AsBe$_2$P$_3$Pb$_2$ [C2] by HSE06 hybrid DFT -> theoretical smallest valence-to-conduction band separation at the same k-point 0.71 eV, theoretical band gap in the presence of spin-orbit coupling 0.52 eV
C12H12S4 [P21/c], at 3 GPa by r2SCAN+D3(BJ) -> frequency of the lowest Γ-point optical mode (negative values denote imaginary frequencies) 30.32 cm-1
UTe2Br2 [P-1] by r2SCAN+rVV10 -> magnetic moment per atom 0.00 μ_B/atom
MgMoNiO$_9$P$_2$ [Pnma] by r2SCAN+U -> local magnetic moment on Ni 1.71 Bohr magnetons, local magnetic moment on Mo -1.01 Bohr magnetons
boron nitride [F-43m], uniaxial strain ε = +2% along [001] by r2SCAN meta-GGA -> static k value 7.0; vs observed: unstrained BN (zincblende, F-43m): static permittivity 7.1
alpha-quartz SiO2 [P3221], F on O's site next to P on Si's site by r2SCAN meta-GGA -> pairing energy ((F$_{O}$–P$_{Si}$) (q = 0) formed from F$_{O}$ (q = -1) + P$_{Si}$ (q = +1), isolated defects minus complex) 3.07 eV
strontium hydride iodide [P4/nmm], electrons in the conduction band by HSE06+SOC -> highest power factor normalised by the relaxation time at 300 K 7.3 ×10¹⁰ W/(m K² s), highest power factor normalised by the relaxation time at 600 K 24 ×10¹⁰ W/(m K² s), highest power factor normalised by the relaxation time at 900 K 48 ×10¹⁰ W/(m K² s)
GaNiTa$_4$ [I422] by r2SCAN meta-GGA -> mean Bader charge on tantalum atoms 0.62 e, mean Bader charge on nickel atoms -1.38 e, mean Bader charge on gallium atoms -1.11 e
Au$_4$La$_2$O$_2$Ti [P2$_1$/m] by r2SCAN meta-GGA -> theoretical energy gap 0.00 eV
Fr2B12H12 [Fm-3] by r2SCAN meta-GGA -> ΔE$_f$ -0.41 eV/atom
(331)-oriented cadmium polonide surface [F-43m] by r2SCAN+rVV10 -> γ$_{surf}$ 0.40 J/m2
AsClSe [C2/m] by rVV10 -> a 12.50 angstrom, cell parameter along the b axis 3.787 angstrom, c lattice constant 6.574 angstrom, ρ 4.137 g/cm3, avg. NN distance r$_{NN}$ 2.661 angstrom, conventional-cell β 102.4 degrees
Te$_6$ThTl$_9$ [I4/m] by r2SCAN+rVV10 -> Drude plasma frequency 1.86 eV, root-mean-square Fermi velocity 3.17 ×10⁵ m/s, resistivity–mean free path product (ρλ) 48.4 ×10⁻¹⁶ Ω m², lowest free-carrier plasma energy 1.66 eV, plasma frequency along the direction where it is highest 2.20 eV, resistivity–mean free path product along the best axis 35.7 ×10⁻¹⁶ Ω m²
Pb3TiSn2O9 [P3m1], Bi substituting for Pb (site 3 of 3), 1 in 6 by r2SCAN meta-GGA -> a 5.766 angstrom, c lattice constant 7.120 angstrom, average bond length at the dopant site (3 nearest neighbors) 2.236 angstrom, lattice volume change on a per-atom basis 2.449 %
digold trioxide [Fdd2], Au vacancy, chemical potentials set by the host's decomposition products by r2SCAN with HSE06 band edges (remark: further charges may be stable) -> midgap formation energy 3.36 eV
zircon-type ScVO4 [I41/amd], Zr on Sc's site, in the growth that favours it most by r2SCAN with HSE06 band edges (remark: further charges may be stable) -> defect formation energy of the +1 charge state for E$_F$ at the valence band edge -3.13 eV
Ba$_2$O$_8$Si$_2$Ti [P4bm], Ba vacancy by r2SCAN with HSE06 band edges (remark: further charges may be stable) -> (-/2-) CTL above the VBM 1.98 eV, (-/2-) CTL below the CBM 3.87 eV
C2H5KN3O4PS [P-1], neutral P vacancy, P-rich by r2SCAN+rVV10 -> unrelaxed defect formation energy 12.53 eV, change in total magnetization 1 Bohr magnetons
N$_6$Ti$_3$W [R-3] by r2SCAN meta-GGA -> magnetic moment per atom 0.00 μ_B/atom
Co$_3$Ge$_8$Y$_4$ [Pmm2] by r2SCAN meta-GGA -> maximum ρλ over the transport axes 90.7 ×10⁻¹⁶ Ω m²
CoNi$_2$Sc$_4$ [R-3m] by r2SCAN meta-GGA -> N_3d(E$_F$) of Sc in states/(eV·Sc atom) 0.42, N_3d(E$_F$) of Co in states/(eV·Co atom) 0.20, N_3d(E$_F$) of Ni in states/(eV·Ni atom) 0.23
SnSeTe [C2/m] by GGA-PBEsol -> a 13.07 angstrom, cell parameter along the b axis 4.061 angstrom, c lattice constant 7.087 angstrom, ρ 6.575 g/cm3, avg. NN distance r$_{NN}$ 2.848 angstrom, conventional-cell β 119.2 degrees
AlCMn$_4$ [I422] by HSE06 hybrid DFT -> theoretical energy gap 0.00 eV
lanthanum stannate [Fd-3m], gap: HSE06, wavelength: 589, thickness: 500 by r2SCAN meta-GGA -> theoretical Kane parameter E$_p$ for the transition across the lowest direct bandgap 0.00 eV
bilayer MoMnTeO$_6$ by r2SCAN+rVV10 -> work of separation 0.537 J/m2, interlayer shear force constant per unit area 44.0 GPa/nm, vdW gap between facing atomic planes 1.249 angstrom
Al$_8$Ir$_2$Mo [Immm] by r2SCAN meta-GGA -> magnitude of the spin contribution to the molybdenum magnetic moment in the presence of SOC 0.41 Bohr magnetons, total spin mag. moment incl. SO coupling 0.57 μB per formula unit
Tl2PbO4 [Pnma] by r2SCAN meta-GGA -> ρ 10.85 g/cm3, atomization energy per atom 3.50 eV/atom
Ga2ScAl3N4P2 [Cm], +1% biaxial strain in the (001) plane by HSE06 hybrid DFT -> volume 14.5 A^3/atom
Br$_6$MgTlV [C2] by r2SCAN+U+rVV10 -> magnetic moment per atom 0.22 μ_B/atom
(001)-oriented dibarium silicide surface [Pnma] by RPBE -> ΔE$_{ads}$ of undissociated N$_2$ at the RPBE level -0.23 eV
YOsB4 [Pbam] by r2SCAN meta-GGA -> N_4d(E$_F$) of Y in states/(eV·Y atom) 0.14, N_5d(E$_F$) of Os in states/(eV·Os atom) 0.35, N_2p(E$_F$) of B in states/(eV·B atom) 0.072
Cs2UI2Cl4 [I4/mmm] by HSE06 hybrid DFT -> theoretical energy gap 3.08 eV